First-principles data

| compound | symmetry | functional | constant-volume heat capacity (Cv, 50 K) [J/(mol K)] | constant-volume heat capacity (Cv, 100 K) [J/(mol K)] | constant-volume heat capacity (Cv, 200 K) [J/(mol K)] | constant-volume heat capacity (Cv, 298 K) [J/(mol K)] | constant-volume heat capacity (Cv, 600 K) [J/(mol K)] | constant-volume heat capacity (Cv, 1000 K) [J/(mol K)] | experimental value |
|---|---|---|---|---|---|---|---|---|---|
| NaCdPO₄ | Pnma | r²SCAN | 23.8 | 60.2 | 101.5 | 124.6 | 155.4 | 166.6 | - |
| L10 PdZn | P4/mmm | r²SCAN | 16.0 | 34.8 | 45.2 | 47.6 | 49.4 | 49.6 | - |
| Na2Al2Si3O10·2H2O | Fdd2 | r²SCAN | 55 | 143 | 267 | 347 | 462 | 513 | heat capacity 359.23 J/(mol K) for Na2Al2Si3O10(H2O)2 (natrolite, 298.15 K) |
| cubic Laves phase EuPt₂ | - | r²SCAN | 38.7 | 61.5 | 71.1 | 73.2 | 74.4 | 74.7 | - |
| MgMo2O7 | P21/c | r²SCAN | 41 | 88 | 150 | 182 | 224 | 239 | - |
| CuV₃O₈ | P1̄ | r²SCAN | 29 | 88 | 174 | 220 | 272 | 289 | - |
| CsMnF₄·2H₂O | C2/c | r2SCAN+U | 55 | 103 | 162 | 194 | 238 | 259 | - |
| Cs2Rb3KI6 | C2/m | r2SCAN+rVV10 | 230 | 280 | 294 | 296 | 299 | 299 | - |
| Sn₄SeS₃ | Pm | r2SCAN+rVV10 | 82.4 | 141.6 | 180.8 | 190.4 | 197.6 | 198.4 | - |
| Ca₂MnO₄ | I4₁/acd | r2SCAN+U | 15.4 | 53.2 | 108.5 | 135.8 | 163.1 | 170.1 | - |
| CuRuF₇ | Imma | r²SCAN | 46.8 | 96.3 | 153.9 | 182.7 | 211.5 | 219.6 | - |
| Ba₄Fe₂S₄I₅ | I4/m | r2SCAN+rVV10 | 188 | 276 | 336 | 356 | 369 | 372 | - |
| SrMn₆O₁₁ | Cmc2₁ | r2SCAN+U | 34 | 115 | 259 | 340 | 416 | 437 | - |
| Fe15Ni | Pm-3m | r²SCAN | 46 | 186 | 322 | 362 | 389 | 395 | - |
| Nb2NiRuSn2 | I-42d | r²SCAN | 32.4 | 88.2 | 129.0 | 139.8 | 147.0 | 148.8 | - |
| Zr₂Te | Pnma | r²SCAN | 23.7 | 51.9 | 67.8 | 71.4 | 74.1 | 74.4 | - |
| Zn₂SiO₄-III | Pnma | r²SCAN | 21.0 | 52.5 | 95.9 | 122.5 | 156.1 | 167.3 | Zn2SiO4 (willemite, R-3): heat capacity 123.34 J/(mol K) (298 K) |
| BaSi₂As₂ | P4₂mc | r2SCAN+rVV10 | 38.0 | 70.5 | 101.0 | 112.5 | 121.5 | 123.5 | - |
| Dy₂O₂S | P3̄m1 | r²SCAN | 20.5 | 52.0 | 89.0 | 105.5 | 119.0 | 122.5 | - |
| Rb4PbBr6 | R-3c | r2SCAN+rVV10 | 190 | 248 | 267 | 271 | 274 | 274 | - |
| CsSmS₂ | R3̄m | r2SCAN+rVV10 | 37.6 | 68.0 | 89.2 | 94.8 | 98.4 | 99.2 | - |
| Ru₅Si₃ | Pbam | r²SCAN | 33.6 | 96.0 | 158.4 | 178.4 | 193.6 | 197.6 | - |
| Ni₂NbBO₆ | Pnma | r2SCAN+U | 14 | 56 | 127 | 170 | 222 | 239 | - |
| Rb₃Rh₂Br₉ | P6₃/mmc | r2SCAN+rVV10 | 182 | 274 | 325 | 337 | 346 | 349 | - |